L10 TiGa
functional: r2SCAN
formation energy per atom: -0.5 eV per atom

BaAg2Ge3 (space group P6/mmm, #191)
functional: HSE06
theoretical band gap: 0.0 eV

CaMg3La2Ir4 (space group C222, #21)
functional: PBEsol
formation energy per atom: -0.3 eV per atom

ordered Cd0.5Hg0.5S (space group P3m1, #156)
functional: HSE06@PBE
theoretical band gap: 1.1 eV

CrPSiO (space group Pmc21, #26)
functional: PBEsol
remark: not the ground state
density: 3.266 g/cc
average distance from each atom to its closest neighbor: 1.997 angstrom
a-axis length: 3.477 angstrom
lattice parameter b: 7.907 angstrom
c: 4.699 angstrom
average of the 5 shortest interatomic distances from the Cr site: 2.631 angstrom

Cs2Hf(BO3)2 (space group R-3m, #166)
functional: r2SCAN+rVV10
per-atom electron population of the occupied Cs(5p) states: 5.9
mean energy of the filled cesium 5p states measured from the valence band edge: -6.96 eV
per-atom electron population of the occupied Hf(5d) states: 1.7
mean energy of the filled hafnium 5d states measured from the valence band edge: -3.96 eV
per-atom electron population of the occupied B(2p) states: 1.1
mean energy of the filled boron 2p states measured from the valence band edge: -4.58 eV

Cu3SbTe4 (space group Fmm2, #42), I-4-type ordering
functional: v2-sregTM
density of states N(E) averaged over approximately EF ± 0.4 eV: 0.379 states/eV per atom

Ti3C2O (space group C2/m, #12)
functional: r2SCAN
rms Fermi velocity √⟨v_F²⟩: 0.47 ×10⁶ m/s
logarithmic moment ωln of the Eliashberg function: 42 meV
λ-weighted rms phonon frequency √⟨ω²⟩: 50 meV
electron-phonon coupling constant λ times mean square phonon energy: 970 meV²
phonon energy at which the cumulative electron-phonon coupling λ(ω) reaches half its total: 42 meV
highest phonon energy ħω_max: 87 meV

ZnF3 (space group Pm-3m, #221)
functional: r2SCAN
ωp: 3.52 eV
r.m.s. Fermi speed: 4.18 ×10⁵ m/s
ρλ: 16.7 ×10⁻¹⁶ Ω m²

Rb2TlSb2 (space group C2/m, #12)
functional: r2SCAN+rVV10
average Bader volume of Rb: 30.6 Å3
average Bader volume of Tl: 35.2 Å3
average Bader volume of Sb: 47.3 Å3

Sc3IrCu2 (space group P-3m1, #164)
functional: r2SCAN
shear modulus: 47.8 GPa
Young's modulus E: 127 GPa
Poisson's ratio (μ): 0.32
density: 7.48 g/cc
bulk modulus of elasticity: 119 GPa
elastic anisotropy index Aᵁ: 0.23

Rb2Sc2As2S (space group I4/mmm, #139)
functional: r2SCAN
formation energy per atom: -1.3 eV per atom

B19 TiPd (space group Pmma, #51), -0.5% [001] uniaxial strain
functional: r2SCAN+SOC
density of states N(E) averaged over approximately EF ± 0.2 eV: 1.062 states/eV per atom
average electron speed at the Fermi level: 3.177 10⁵ m/s

RbK2Cu3P2 (space group R-3m, #166), +1.5% [11-20] uniaxial strain
functional: LDA
remark: doubtful
directional harmonic mean hole mass ⟨1/mh*⟩⁻¹: 0.863 m_e

cubic CaHfF6
functional: r2SCAN
static relative permittivity: 5

mercurous sulphate (Hg2SO4) (space group P2/c, #13)
functional: HSE06, corrected for spin-orbit coupling
theoretical smallest direct gap: 4.27 eV